DFT results

[HSE06] Y-In-Ga compound YIn2Ga2 (#139): unit-cell volume (Z = 2) = 240.3 Å³
[PET-MAD-S 1.6+D3(BJ) (machine-learned potential)] In4PAs3 (Pmn21): unit cell volume (16 atoms) = 436.8 Å³, volume per atom = 27.30 Å³